[r2SCAN] monoclinic PdPtIn in #11: σ_abs/V for a small spherical nanoparticle in water at λ = 400–700 nm = 23 μm²/μm³, σ_abs/V for a small spherical nanoparticle in water at λ = 700–1350 nm = 5.7 μm²/μm³
[r2SCAN] orthorhombic TiSe in #62: σ_abs/V for a small spherical nanoparticle in water at λ = 400–700 nm = 19 μm²/μm³, σ_abs/V for a small spherical nanoparticle in water at λ = 700–1350 nm = 6.1 μm²/μm³
[r2SCAN] Ta2Co2In in P4/mbm: σ_abs/V for a small spherical nanoparticle in water at λ = 400–700 nm = 9.3 μm²/μm³, σ_abs/V for a small spherical nanoparticle in water at λ = 700–1350 nm = 3.5 μm²/μm³
[r2SCAN] rhombohedral LaPdAgIn in #160: σ_abs/V for a small spherical nanoparticle in water at λ = 400–700 nm = 25 μm²/μm³, σ_abs/V for a small spherical nanoparticle in water at λ = 700–1350 nm = 5.8 μm²/μm³
[r2SCAN] orthorhombic Ca₃Pd₄Sb₄ in #71: σ_abs/V for a small spherical nanoparticle in water at λ = 400–700 nm = 14 μm²/μm³, σ_abs/V for a small spherical nanoparticle in water at λ = 700–1350 nm = 10 μm²/μm³
[r2SCAN] orthorhombic Zr₄PtC₂ in #63: σ_abs/V for a small spherical nanoparticle in water at λ = 400–700 nm = 17 μm²/μm³, σ_abs/V for a small spherical nanoparticle in water at λ = 700–1350 nm = 5.7 μm²/μm³
[r2SCAN] Zr₂PbC MAX phase: σ_abs/V for a small spherical nanoparticle in water at λ = 400–700 nm = 14 μm²/μm³, σ_abs/V for a small spherical nanoparticle in water at λ = 700–1350 nm = 6.5 μm²/μm³
[r2SCAN] Ta10W in C2/m: σ_abs/V for a small spherical nanoparticle in water at λ = 400–700 nm = 17 μm²/μm³, σ_abs/V for a small spherical nanoparticle in water at λ = 700–1350 nm = 4.6 μm²/μm³
[r2SCAN] hexagonal CeIr₅ in #191: σ_abs/V for a small spherical nanoparticle in water at λ = 400–700 nm = 12 μm²/μm³, σ_abs/V for a small spherical nanoparticle in water at λ = 700–1350 nm = 2.2 μm²/μm³
[r2SCAN] orthorhombic Ca₃Au₉In₂ in #71: σ_abs/V for a small spherical nanoparticle in water at λ = 400–700 nm = 28 μm²/μm³, σ_abs/V for a small spherical nanoparticle in water at λ = 700–1350 nm = 3.6 μm²/μm³
[r2SCAN] tetragonal Pd₂MnAl in #123: σ_abs/V for a small spherical nanoparticle in water at λ = 400–700 nm = 15 μm²/μm³, σ_abs/V for a small spherical nanoparticle in water at λ = 700–1350 nm = 5.2 μm²/μm³
[r2SCAN] orthorhombic Zr₆Zn₅In in #71: σ_abs/V for a small spherical nanoparticle in water at λ = 400–700 nm = 13 μm²/μm³, σ_abs/V for a small spherical nanoparticle in water at λ = 700–1350 nm = 4.1 μm²/μm³
[r2SCAN] orthorhombic Y₂ZnSe in #63: σ_abs/V for a small spherical nanoparticle in water at λ = 400–700 nm = 32 μm²/μm³, σ_abs/V for a small spherical nanoparticle in water at λ = 700–1350 nm = 7.4 μm²/μm³
[r2SCAN] tetragonal CeCm₄O₁₀ in #139: σ_abs/V for a small spherical nanoparticle in water at λ = 400–700 nm = 10 μm²/μm³, σ_abs/V for a small spherical nanoparticle in water at λ = 700–1350 nm = 12 μm²/μm³
[r2SCAN] Zr6CuSn2 in P-62m: σ_abs/V for a small spherical nanoparticle in water at λ = 400–700 nm = 16 μm²/μm³, σ_abs/V for a small spherical nanoparticle in water at λ = 700–1350 nm = 5.3 μm²/μm³
[r2SCAN] orthorhombic BaRhIn₂ in #63: σ_abs/V for a small spherical nanoparticle in water at λ = 400–700 nm = 22 μm²/μm³, σ_abs/V for a small spherical nanoparticle in water at λ = 700–1350 nm = 6.7 μm²/μm³